{"formula": "BaMo2F8", "sg": "Immm", "xc": "r2SCAN", "remark": "not the ground state", "volume of the conventional unit cell (22 atoms) [Å³]": 321.4}
{"formula": "TcFe₂CoO₆", "sg": "R3", "xc": "r2SCAN+U", "unit cell volume (hexagonal axes) [Å³]": 313.5, "number of atoms in the cell": 30, "volume per atom [Å³]": 10.45}